Zn2Be4SeS5 in Cm, No. 8 was studied in r²SCAN+rVV10, where its density equals 3.45 g/cc, its ΔE vs. competing phases equals 32 meV atom⁻¹ and its cohesion energy equals 4.18 eV per atom.
Within r2SCAN, Ca2La2In2N in I41/amd is found to have a ΔEf of -0.84 eV per atom.
Within r²SCANh, Lu2MoO6 in C2/c is found to have a calculated bandgap energy of 2.99 eV.
Ti2Ag in I4/mmm, No. 139 (+2% axial strain along [100] at fixed cross-section) was studied in MACE-MPA-0 (machine-learned potential), where its lowest Γ-point phonon frequency excluding acoustic modes (imaginary reported as negative) equals 109.2 cm^-1.
Within HSE06, CsRbIn2O2 in P1, No. 1 is found to have a calculated bandgap energy of 1.32 eV.
Within r2SCAN, Li2NbF6 in P-31m, No. 162 is found to have an electron effective mass in the ab plane of 25 m0.
PtPdGe4 in P4/mmm, No. 123 was studied in PET-OMAD-S (machine-learned potential), where its lowest Γ-point phonon frequency excluding acoustic modes (imaginary reported as negative) equals 75.50 cm^-1.
Within r2SCAN, Ba2Al3O6 in I-43m, No. 217 is found to have a mean atomic volume of 19.9 Å^3/atom.
Within r2SCAN, scheelite erbium orthovanadate is found to have a Fröhlich coupling constant α for electrons of 3.85, an electron polaron binding energy of 259 meV, an electron polaron mass of 7.4 m0, a Fröhlich α (holes) of 3.93, an Eb (hole polaron) of 265 meV and a hole polaron effective mass of 9.5 m0.
Within HSE06, Ca9Fe2N8 in C2/m is found to have a calculated bandgap energy of 0.29 eV.
Within HSE06 + spin-orbit coupling, holes in the valence band of Ba2TeSe5 in Cm, No. 8 is found to have a Seebeck coefficient α for a doping density of 1e+18/cm³ at 900 K of 613 μV K⁻¹, a Seebeck coefficient α for a doping density of 1e+19/cm³ at 900 K of 471 μV K⁻¹, a Seebeck coefficient α for a doping density of 1e+20/cm³ at 900 K of 279 μV K⁻¹ and a Seebeck coefficient α for a doping density of 1e+21/cm³ at 900 K of 113 μV K⁻¹.
Lu3NbO7 in Cmcm, No. 63 (constrained to the La3NbO7 lattice) was studied in r2SCAN, where its lowest Γ-point phonon frequency excluding acoustic modes (imaginary reported as negative) equals -127.9 cm^-1, its orientationally averaged electronic relative permittivity εr,∞ equals 4.545 and its n_avg (long-wavelength limit, mean over directions) equals 2.132.
Within HSE06, Zr8C3N2 in C2/m, No. 12 (remark: doubtful: it includes the strain energy of another functional's geometry) is found to have a ΔEf of -1.15 eV per atom.
Within r2SCAN, hole self-trapping in Ba2TmNbO6 in Fm-3m, No. 225 is found to have a polaron self-trapping energy of 0.44 eV, an Et − Ev of 1.59 eV, a lattice distortion energy of 1.15 eV and a hopping barrier of 0.12 eV.
Within r2SCAN, CaLa4Y15 in P4/mmm, No. 123 is found to have an electron count per formula unit in the interstitial region of 0.71.
BaRu2Ge2 in Fddd, No. 70 ((010) plane strained biaxially by -1.5%) was studied in PBEsol, where its DOS within ~0.2 eV of EF equals 0.287 states/eV per atom, its E_strained − E_unstrained equals 5.534 meV atom⁻¹ and its ⟨σ∥⟩ (tension positive) equals -2.803 GPa.
Within r²SCAN with HSE06 band edges, Zr_C in Si2(CN2)N2 in Aea2, No. 41 (equilibrated with the crystal's decomposition phases) (remark: further charges may be stable) is found to have a formation energy with the Fermi level at midgap of 4.32 eV.
Within HSE06, Bi 4f7/2 core electrons in Bi2In4S9 in P21/m, No. 11 is found to have a core-electron binding energy (CEBE) measured from the VB top of 155.82 eV.
K2SrTc2O5F2 in P21/m, No. 11 was studied in r2SCAN, where its magnetic moment per atom equals 0.00 μ_B/atom.
Within r²SCAN+rVV10 with HSE06 band edges, Sb_Se in Rb2Se2 in P-62m, No. 189 (Wyckoff site 4h, x = 1/3, y = 2/3, z = 0.2) is found to have a lattice relaxation energy for hole capture by the -1 charge state of 0.31 eV, a mean phonon energy Eph for capture of a hole by the -1 charge state of 19 meV and a lower bound on the Huang–Rhys factor S for hole capture in charge state -1 of 16.7.
Ta3NiB3 in Cmcm, No. 63 was studied in r2SCAN, where its ε2^inter(3 eV) equals 17 and its ε2^inter(5 eV) equals 11.
Sc2TiAl9 in P4/mmm, No. 123 was studied in r2SCAN, where its B0 equals 101 GPa.
Hydrogen diffusing interstitially in diamond-cubic carbon (singly negative) was studied in r2SCAN, where its migration barrier in all three dimensions equals 2.48 eV.
Within r²SCAN+rVV10, K4YNp3S8 in R-3m, No. 166 is found to have a main component Vzz of the EFG tensor at Y of 1.77 ×10²¹ V/m² and an EFG asymmetry parameter η at the Y site of 0.00.
Within r²SCAN+rVV10 with HSE06 band edges, Te on Ge's site in GeSb2Te4 in R3m (remark: further charges may be stable) is found to have a zero-phonon line for hole capture in charge state +1 of 0.21 eV, a lattice relaxation energy for hole capture by the +1 charge state of 0.14 eV, a mean phonon energy Eph for capture of a hole by the +1 charge state of 9 meV, a lower bound on the Huang–Rhys factor S for hole capture in charge state +1 of 15.1 and a classical barrier ΔEb for non-radiative hole capture in the +1 charge state of 0.01 eV.
Within r2SCAN, a (001)-oriented surface of CuAuF4 in P-1, No. 2 (outermost layer Au, subsurface F) is found to have an Au magnetic moment (topmost sites, within atomic spheres) of 0.54 μ_B and a Cu magnetic moment (topmost sites, within atomic spheres) of 0.72 μ_B.
SrMg2AuSi in I4mm was studied in r2SCAN, where its shear modulus G equals 34.1 GPa, its E-modulus equals 85.7 GPa, its ν equals 0.26, its density equals 5.23 g/cc, its bulk modulus B equals 58.7 GPa and its universal anisotropy index A^U equals 0.10.
NbSi4C5 in P3m1 was studied in PBEsol, where its DOS within ~0.2 eV of EF equals 0.326 states/eV per atom.
Within r2SCAN, Sc2Fe3Os in P63/mmc is found to have a magnetic moment per atom of 1.02 μ_B/atom.
Within r²SCAN+U, a (201)-oriented surface of Cu3Hf2Ta2O12 in Pn-3, No. 201 (remark: may be polar) is found to have a surface energy of 1.60 J m⁻².
Y3AuO6 in P-1, No. 2 was studied in r2SCAN, where its ΔEf equals -3.00 eV per atom.
Bi 4f7/2 core electrons in tetradymite (Bi2Te2S) in R-3m, No. 166 was studied in HSE06, where its core-electron binding energy (CEBE) measured from the VB top equals 156.13 eV.